Calculated properties

We ran PBE+D3(BJ) on K3Cl2Br in P-3m1, trigonal and found that its unit-cell volume (6 atoms) is 168.1 Å³.